DFT results

Ba₄BiSbO (space group Cmcm); r2SCAN+rVV10; bulk over shear modulus: 1.69; longitudinal sound speed: 3.36 km/s; transverse sound speed: 1.93 km/s; mean sound speed: 2.15 km/s; Debye temperature: 193 K; minimum lattice thermal conductivity: 0.37 W/(m K)